Simulation summary

(NH4)2MoO4 in C2/m, #12 by r2SCAN+rVV10 → elastic modulus c44 3.5 GPa, elastic modulus c55 15.6 GPa, elastic modulus c66 2.2 GPa, elastic modulus c15 7.8 GPa, elastic modulus c25 7.8 GPa, elastic modulus c35 10.0 GPa
Ag2Ti4O9 in C2/m, #12, neutral oxygen monovacancy, under O-rich conditions, 4i site with fractional coordinates 0.48, 0, 0.14 by DFT (r2SCAN) → defect formation energy without geometry optimisation 5.01 eV, total moment difference (final − initial) 0.0 μ_B
Y3Ni2Ge7 in Cmmm, #65 by DFT (r2SCAN) → occupation n_4d per Y atom 2.2, occupied Y 4d band center relative to the Fermi level -3.07 eV, occupation n_3d per Ni atom 8.9, occupied Ni 3d band center relative to the Fermi level -2.67 eV, occupation n_4s per Ge atom 1.4, occupied Ge 4s band center relative to the Fermi level -8.83 eV
Cr4BC in I422, +1.6% biaxial strain in the (001) plane, other dimensions held by M11-L → electronic DOS in a window of about ±0.2 eV centered on the Fermi energy 0.756 states/eV per atom
Sr3YMg4(001) surface in P4/mmm, #123, outermost layer Sr, subsurface Mg and, on the other side, outermost layer Mg, subsurface Sr, Mg and Y by DFT (r2SCAN) → surface energy averaged over both terminations 0.62 J/m2, mean tensile surface stress τ (in-plane average) 0.6 N/m
Hf2Mn3Al in P63/mmc, #194 by DFT (r2SCAN) → magnitude of CQ(Mn) 25.1 MHz, highest zero-field quadrupole resonance frequency of the Mn nuclei 7.43 MHz, EFG Vzz (Al) -1.07 ×10²¹ V/m², (Vxx − Vyy)/Vzz at the Al site 0.10, magnitude of CQ(Al) 3.80 MHz, highest zero-field quadrupole resonance frequency of the Al nuclei 1.14 MHz
Cs2Ba2NpO6 in C2/m, #12 by r2SCAN+U → magnetic moment 0.1 Bohr magnetons per atom
FeZn2Al in I4/mmm, #139 by DFT (r2SCAN) → free-carrier plasma frequency 3.27 eV, rms electron group velocity at EF 4.61 ×10⁵ m/s, resistivity–mean free path product (ρλ) 23.4 ×10⁻¹⁶ Ω m², minimum plasma frequency 3.09 eV, largest principal plasma frequency 3.36 eV, ρλ product along the best axis 21.5 ×10⁻¹⁶ Ω m²
Cd3CoFe8O16 in P-4m2, #115 by r2SCAN+U → average volume per atom 12 Å^3/atom
CaIn2SnO6 in R3, #146 by DFT-PBEsol → lowest zone-center optical phonon frequency (negative if imaginary) 130.0 cm-1
Ga3Al2 in P-1 by DFT (r2SCAN) → free-carrier plasma frequency 9.92 eV, rms electron group velocity at EF 13.3 ×10⁵ m/s, resistivity–mean free path product (ρλ) 6.97 ×10⁻¹⁶ Ω m², minimum plasma frequency 9.08 eV, largest principal plasma frequency 10.69 eV, ρλ product along the best axis 6.20 ×10⁻¹⁶ Ω m²
pyroxmangite (MnSiO3) in P-1, #2 by r2SCAN+U → calculated minimum direct band gap 3.35 eV
C8H10N2O3 in Cc, #9 by DD-r2SCANH → calculated E_gap 5.2 eV
Na2CdNiCl6 in R3, #146 by r2SCAN+U → n-type DOS effective mass 8.7 m_0, effective density of states for electrons at T = 300 K 6.4e+20 per cm³, gap to the next-higher conduction band in the same spin channel 0.02 eV, effective mass (holes) 21 m_0, mdh* 18 m_0, effective DOS Nv (T = 300 K) 1.9e+21 per cm³
V6MoSe11S3 in R3, #146 by r2SCAN+D4 → barrier height for layer gliding 1.40 meV/Å²
Hf6IrSb2(21-30) surface in P-62m, #189 by DFT (r2SCAN) → specific surface energy 1.8 J/m2
CaAl2O4 in P4122, #91 by an estimate of Ce³⁺'s light (r2SCAN+U ΔSCF and a learned potential's force constants, scaled to measurement) → predicted energy of the 5d–4f luminescence of Ce³⁺ 2.07 eV
Sr4SnTe5 in R-3m, #166 by MACE-MPA-0 (machine-learned potential) → K0 36 GPa
DySBr(001) surface in Pmmn, #59, outermost layer Br, subsurface Dy, from the bulk band edges by hybrid DFT (HSE06) (remark: 4f levels left out) → surface EA 3.8 eV
3R-YCuO2, at 600 kelvin by DFT (r2SCAN) → heat-carrier mean free path (median) 53 nm, κ-weighted median phonon speed 3.3 km s⁻¹, median τ of heat-carrying phonons 15 ps
Na2UO2(P2O7) in Pna21, Na vacancy, site 4a at 0.03 0.02 0, in the growth that favours it most by r2SCAN with HSE06 band edges (remark: further charges may be stable) → formation energy with the Fermi level at midgap 0.63 eV
K3Cu3As2S6 in P-1, #2 by hybrid DFT (HSE06) → calculated E_gap 2.6 eV
YSc3(BO3)4 in P-1, #2, at 300 kelvin by DFT (r2SCAN) → ω at 50% κph accumulation (100 nm grains) 121 cm-1, ω at 90% κph accumulation (100 nm grains) 267 cm-1
TeSe3O9 in Cc, #9 by GW (G₀W₀@HSE06) → calculated E_gap 4.8 eV
Sn3Ru electrode on Al2O3 by DFT (r2SCAN) (remark: a learned potential made the glass; this method failed a lab check: effective work function on HfO₂) → gate electrode EWF 4.458 eV
Ca2Au8Sn in C2/m, #12 by DFT (r2SCAN) → EFG Vzz (Ca) 2.53 ×10²¹ V/m², (Vxx − Vyy)/Vzz at the Ca site 0.44, magnitude of CQ(Ca) 2.49 MHz, highest zero-field quadrupole resonance frequency of the Ca nuclei 0.524 MHz, EFG Vzz (Sn) -16.0 ×10²¹ V/m², (Vxx − Vyy)/Vzz at the Sn site 0.36
NiAl(110)/CdF2(111) by r2SCAN+rVV10 (remark: this method failed its lab check) → reversible work per unit area to separate the interface into two free surfaces 1.07 J/m2, adhesion work (no more than twice the surface energy of the metal) 1.07 J/m2, contact angle θ 118 °
KTa(PO4)2 in P-3, #147 by DFT (r2SCAN) → E_hull 0.0 meV/atom, cohesive energy Ec 5.85 eV per atom, D_calc 3.78 g/cm³, formation energy per atom including spin-orbit coupling -2.661 eV per atom
InSn2Te3 in Immm, #71 by r2SCAN+rVV10 → occupation n_5s per In atom 1.5, occupied In 5s band center relative to the Fermi level -4.61 eV, occupation n_5p per In atom 1.6, occupation n_5s per Sn atom 1.9, occupied Sn 5s band center relative to the Fermi level -6.39 eV, occupation n_5p per Sn atom 2.0
delafossite CuAlO2 in R-3m, #166 by a fit to the RPA's screening (on r2SCAN's bands) → range-separation parameter of the model dielectric function 1.40 Å⁻¹
C20H14Co in P-1 by hybrid DFT (HSE06) → calculated E_gap 1.8 eV
InTe in P-6m2, at 600 K by r2SCAN+rVV10 → ω at 50% κph accumulation (100 nm grains) 35 cm-1, ω at 90% κph accumulation (100 nm grains) 62 cm-1